First-principles data

Compound  Space group  Theory  Result
cubic CaB₆  Pm3̄m, cubic  r²SCAN  interband absorption onset energy 2.49 eV; total solar absorptance of an opaque surface 72 %; visible light transmission (VLT) through a 10 nm film 71 %; interband ε_2 averaged over 800–2500 nm 0.01
CaSnGe  P3m1  r²SCAN  interband absorption onset energy 0.53 eV; total solar absorptance of an opaque surface 54 %; visible light transmission (VLT) through a 10 nm film 18 %; hyperbolic bandwidth 0.00 eV; interband ε_2 averaged over 800–2500 nm 6.8